DFT results

CsKLuInCl6 in R3 | r²SCAN (remark: without LO-TO splitting) | top optical phonon 273 cm-1
tetragonal gallium aluminum arsenide (GaAl2As3) in I-4m2, #119, in the GaAl2P3 lattice | HSE | calculated smallest direct gap 2.260 eV
monoclinic Cu2AsCl6 in C2/c, #15 | r²SCAN | mean spins with what they induce (Cu) 0.50 μB
tetragonal yttrium nickel silicide (YNi2Si2) in P4/nmm, #129, species: Al, start: crystal | r²SCAN | energy given off on taking up solid Al 0.50 eV per Al atom | mass that the first step takes up as Al 13.7 %